First-principles data

r2SCAN+rVV10 predicts that monoclinic CuYS₂ [C2/m] has a cell volume of 961.0 Å³, a number of atoms in the cell of 48 and a volume per atom of 20.02 Å³.